[PET-OMAD-S (machine-learned potential)] In3Pb (Cmmm) (remark: doubtful): volume of the unit cell = 214.4 Å³, number of atoms in the cell = 8
[PBEsol] LiAuCl2 (R-3m): volume of the unit cell (hexagonal axes) = 249.0 Å³, number of atoms in the cell = 12
[SevenNet-l3i5 (machine-learned potential)] TeMoO6 (P4mm): volume of the unit cell (Z = 1) = 114.3 Å³
[r²SCAN] MgZr3Ni8 (R3m): volume of the unit cell (hexagonal axes) = 484.6 Å³, number of formula units Z = 3
[HSE06] Li3Mg2NbO6 (Fddd): volume of the unit cell (96 atoms) = 886.1 Å³, volume per atom = 9.230 Å³
[PBEsol] BaSrNb2O6 (P4/mmm): volume of the unit cell (10 atoms) = 132.7 Å³, volume per atom = 13.27 Å³
[WC] Ge3P4 (Fd-3m): volume of the unit cell (56 atoms) = 1102 Å³, volume per atom = 19.68 Å³
[PET-OMAD-S (machine-learned potential)] HfNb2N3 (P-3m1): volume of the unit cell = 64.53 Å³, number of atoms in the cell = 6
[r²SCAN] InGa4AlAs5N (P3): volume of the unit cell (Z = 1) = 253.9 Å³, volume per atom = 21.15 Å³
[r²SCAN] Rb2Pd3Se4 (Fddd): volume of the unit cell (72 atoms) = 1974 Å³, volume per atom = 27.41 Å³
[r²SCAN] Tl6TaVS8 (P-43m): volume of the unit cell (16 atoms) = 451.4 Å³
[PBEsol+D3(BJ)] Hg2MgTe3 (Imm2): volume of the unit cell (Z = 2) = 395.8 Å³
[r²SCAN] MgSbSe2I (C2/m): volume of the unit cell = 568.7 Å³, number of formula units Z = 4
[GFN1-xTB (tight binding)] NbWS4 (Cm): volume of the unit cell = 195.7 Å³, number of formula units Z = 2
[PBEsol] GaAl3P2As2 (Pmm2): volume of the unit cell = 173.8 Å³, number of atoms in the cell = 8
[r²SCAN] SrPbF4 (P4/mmm): volume of the unit cell = 100.4 Å³, number of atoms in the cell = 6, volume per atom = 16.74 Å³